Calculated properties

At the DFT (PBEsol) level, Lu₃CAs (Cmcm, no. 63) shows a unit cell volume (20 atoms) of 382.7 Å³.
According to rMS-RPBEl, HfZrPd₁₂In₂ (I4/mmm, no. 139) has a unit cell volume of 508.1 Å³, a number of formula units Z of 2 and a volume per atom of 15.88 Å³.
At the r2SCAN meta-GGA level, Ta₄C₃ (R3m, no. 160) shows a volume of the unit cell (hexagonal axes) of 258.1 Å³ and a number of formula units Z of 3.
According to DFT (PBE), PdNiGeSi (P4mm, no. 99) has a unit cell volume of 56.32 Å³, a number of atoms in the cell of 4 and a volume per atom of 14.08 Å³.
At the r2SCAN meta-GGA level, Ni₂AuAl₅ (P2, no. 3) shows a conventional cell volume (8 atoms) of 111.4 Å³ and a volume per atom of 13.93 Å³.
According to CAM-B3LYP, silver thiophosphate (P4̄3m, no. 215) has a cell volume V of 180.7 Å³ and a number of atoms in the cell of 8.
According to DFT (PBE), Cr3Si (Fm-3m) (remark: doubtful) has a unit cell volume of 187.7 Å³ and a number of formula units Z of 4.
At the r²SCAN+rVV10 level, TlGdSeS (R3m, no. 160) shows a unit cell volume (hexagonal axes, 12 atoms) of 332.0 Å³.
At the DFT-LDA level, H2AlBr5 (P1) shows a unit-cell volume of 192.7 Å³, a number of formula units Z of 1 and a volume per atom of 24.09 Å³.
At the r²SCAN+rVV10 level, C₁₆H₃₂CoN₂O₁₆P₄ (P1̄, no. 2) shows a unit cell volume of 667.4 Å³ and a number of atoms in the cell of 71.
According to r2SCAN meta-GGA, BiSbO3 (P21/c) has a volume of the unit cell of 353.0 Å³, a number of atoms in the cell of 20 and a volume per atom of 17.65 Å³.
According to DFT (PBEsol), SnWO₅ (Pmn2₁, no. 31) has a conventional cell volume of 197.1 Å³ and a number of formula units Z of 2.
According to r2SCAN meta-GGA, YRuGe (P4/nmm, no. 129) has a unit cell volume (6 atoms) of 119.0 Å³.
According to r2SCAN meta-GGA, Pd₅Ag₃ (Fmmm, no. 69) has a volume of the unit cell of 503.0 Å³, a number of atoms in the cell of 32 and a volume per atom of 15.72 Å³.
According to MACE-MPA-0 (machine-learned potential), TiV₃Cr₈ (P4̄m2, no. 115) has a volume of the conventional unit cell of 153.9 Å³ and a number of atoms in the cell of 12.
According to SevenNet-0 (machine-learned potential), In5P4As (Imm2) has a volume of the conventional unit cell of 538.2 Å³ and a number of atoms in the cell of 20.
At the r2SCAN meta-GGA level, AsTe (F4̄3m, no. 216) shows a conventional cell volume of 285.6 Å³ and a number of atoms in the cell of 8.
According to SevenNet-l3i5 (machine-learned potential), ScLaSe₃ (P2₁/m, no. 11) has a unit-cell volume of 275.8 Å³ and a number of formula units Z of 2.
At the r2SCAN meta-GGA level, Li₇Nb₉O₁₈ (P6̄2m, no. 189) shows a unit cell volume of 352.2 Å³ and a number of formula units Z of 1.
At the r2SCAN meta-GGA level, SnReF₆ (Fm3̄m, no. 225) shows a cell volume of 653.8 Å³, a number of atoms in the cell of 32 and a volume per atom of 20.43 Å³.
According to PET-OMat-S (machine-learned potential), Al4SnSiS2 (I-4) has a cell volume V of 378.6 Å³ and a number of formula units Z of 2.
At the DFT (PBEsol) level, NbCo₂Pb (Fm3̄m, no. 225) shows a unit cell volume (16 atoms) of 234.8 Å³.
According to r2SCAN meta-GGA, Au₂Ag₂In (C2/c, no. 15) has a volume of the unit cell (Z = 4) of 363.6 Å³ and a volume per atom of 18.18 Å³.
At the DFT-LDA level, SnSiGe₂ (P4̄m2, no. 115) shows a cell volume V of 94.69 Å³, a number of formula units Z of 1 and a volume per atom of 23.67 Å³.